formula & symmetry & method & result \\
\hline
orthorhombic ScRuP (scandium ruthenium phosphide) & Pnma & r2SCAN & unit cell volume 180.5 Å³; number of formula units Z 4 \\
trigonal Sr$_7$V$_2$O$_6$(PO$_4$)$_2$P$_2$ & P$\bar{3}$m1 & r²SCAN+U & unit-cell volume 444.1 Å³; number of formula units Z 1 \\
rhombohedral InGaPAs & R3m & PBE+D3(BJ) & cell volume V (hexagonal axes) 290.8 Å³; number of formula units Z 3 \\
Ag2Ga2Te3Se & C2 & r²SCAN+rVV10 & unit cell volume 458.6 Å³; number of formula units Z 2 \\
orthorhombic HfNbTi$_2$O$_8$ (hafnium niobium titanium oxide) & Cmmm & SevenNet-l3i5 (machine-learned potential) & conventional cell volume 279.3 Å³; number of formula units Z 2 \\
Na3SbS4 & I-43m & r²SCANh & unit cell volume 365.0 Å³; number of atoms in the cell 16 \\
tetragonal Li$_3$BiO$_4$ (lithium bismuth oxide) & I4/mmm & r2SCAN & unit cell volume 158.0 Å³; number of atoms in the cell 16 \\
rhombohedral (NO$_2$)AgF$_6$ & R$\bar{3}$ & r²SCAN+rVV10 & conventional cell volume (hexagonal axes, Z = 3) 380.4 Å³ \\